First-principles data

Task: estimate the r2SCAN meta-GGA result for hexagonal Pd₃Pt₃In (No. 176).
Answer: average net Bader charge per Pd atom 0.01 e, average net Bader charge per Pt atom -0.37 e and average net Bader charge per In atom 1.07 e

Task: estimate the r2SCAN meta-GGA result for orthorhombic Cu₂Au₈Al₃ (No. 65).
Answer: average net Bader charge per Cu atom 0.31 e, average net Bader charge per Au atom -0.84 e and average net Bader charge per Al atom 2.04 e

Task: estimate the r²SCAN+rVV10 result for orthorhombic C₂H₅LiO₂ (No. 61).
Answer: average net Bader charge per Li atom 0.89 e, average net Bader charge per H atom 0.12 e, average net Bader charge per C atom 0.54 e and average net Bader charge per O atom -1.29 e

Q: What does r2SCAN meta-GGA give for Ti3Fe2Be (P4/mmm)?
A: The average net Bader charge per Ti atom is 1.22 e, the average net Bader charge per Fe atom is -1.45 e and the average net Bader charge per Be atom is -0.75 e.

Q: What does r2SCAN meta-GGA give for orthorhombic Ca₂ZnIn₃ (No. 25)?
A: The average net Bader charge per Ca atom is 1.35 e, the average net Bader charge per Zn atom is -0.50 e and the average net Bader charge per In atom is -0.73 e.

Q: What does r2SCAN meta-GGA give for Sr2MgPt4Al3 (P-4m2)?
A: The average net Bader charge per Sr atom is 1.42 e, the average net Bader charge per Mg atom is 1.54 e, the average net Bader charge per Pt atom is -2.42 e and the average net Bader charge per Al atom is 1.77 e.

Task: estimate the r2SCAN meta-GGA result for Ca4Ce3NpN8 (R-3m).
Answer: average net Bader charge per Ca atom 1.46 e, average net Bader charge per Ce atom 1.97 e, average net Bader charge per Np atom 2.10 e and average net Bader charge per N atom -1.73 e

Task: estimate the r2SCAN meta-GGA result for Ca2InBiN (P4/mmm).
Answer: average net Bader charge per Ca atom 1.41 e, average net Bader charge per In atom 0.47 e, average net Bader charge per Bi atom -1.56 e and average net Bader charge per N atom -1.73 e

Task: estimate the r²SCAN+rVV10 result for C13H10O3 (P-1).
Answer: average net Bader charge per C atom 0.23 e, average net Bader charge per H atom 0.06 e and average net Bader charge per O atom -1.18 e

Task: estimate the r2SCAN meta-GGA result for orthorhombic Zr₂Ni₄Al₃ (No. 64).
Answer: average net Bader charge per Zr atom 1.55 e, average net Bader charge per Ni atom -1.91 e and average net Bader charge per Al atom 1.51 e

Q: What does r2SCAN meta-GGA give for orthorhombic Mg₃Rh₅Si₆ (No. 59)?
A: The average net Bader charge per Mg atom is 1.62 e, the average net Bader charge per Rh atom is -1.59 e and the average net Bader charge per Si atom is 0.51 e.

Q: What does r2SCAN meta-GGA give for tetragonal YAu₂InGa (No. 129)?
A: The average net Bader charge per Y atom is 1.81 e, the average net Bader charge per Au atom is -1.22 e, the average net Bader charge per In atom is 0.33 e and the average net Bader charge per Ga atom is 0.30 e.

Task: estimate the r2SCAN meta-GGA result for hexagonal Cu₆GaGe (No. 187).
Answer: average net Bader charge per Cu atom -0.02 e, average net Bader charge per Ga atom 0.20 e and average net Bader charge per Ge atom -0.09 e

Task: estimate the r2SCAN meta-GGA result for cubic MgNbNi₂ (No. 225).
Answer: average net Bader charge per Mg atom 1.57 e, average net Bader charge per Nb atom 0.90 e and average net Bader charge per Ni atom -1.24 e

Task: estimate the r²SCAN+rVV10 result for trigonal TaNb₂Te₄Se₂ (No. 156).
Answer: average net Bader charge per Ta atom 1.68 e, average net Bader charge per Nb atom 1.18 e, average net Bader charge per Te atom -0.58 e and average net Bader charge per Se atom -0.86 e

Task: estimate the r2SCAN meta-GGA result for monoclinic Pd₅Pt₂Zn₂ (No. 9).
Answer: average net Bader charge per Pd atom -0.10 e, average net Bader charge per Pt atom -0.39 e and average net Bader charge per Zn atom 0.64 e

Task: estimate the r²SCAN+U result for triclinic CaCo₃(CO₃)₄ (No. 1).
Answer: average net Bader charge per Ca atom 1.67 e, average net Bader charge per Co atom 1.50 e, average net Bader charge per C atom 2.39 e and average net Bader charge per O atom -1.31 e

Q: What does r²SCAN+U give for monoclinic Ac₂NiScO₆ (No. 12)?
A: The average net Bader charge per Ni atom is 1.47 e, the average net Bader charge per Sc atom is 2.03 e, the average net Bader charge per Ac atom is 2.27 e and the average net Bader charge per O atom is -1.34 e.

Task: estimate the r2SCAN meta-GGA result for Rh2ZnIn (Fm-3m).
Answer: average net Bader charge per Rh atom -0.59 e, average net Bader charge per Zn atom 0.46 e and average net Bader charge per In atom 0.73 e

Q: What does r2SCAN meta-GGA give for tetragonal HfPdPt (No. 107)?
A: The average net Bader charge per Hf atom is 1.87 e, the average net Bader charge per Pd atom is -0.70 e and the average net Bader charge per Pt atom is -1.17 e.

Task: estimate the r²SCAN+rVV10 result for tetragonal BaBi₂Sb (No. 123).
Answer: average net Bader charge per Ba atom 1.18 e, average net Bader charge per Bi atom -0.30 e and average net Bader charge per Sb atom -0.59 e

Task: estimate the r2SCAN meta-GGA result for NaCa5O6 (C2/m).
Answer: average net Bader charge per Na atom 0.85 e, average net Bader charge per Ca atom 1.53 e and average net Bader charge per O atom -1.42 e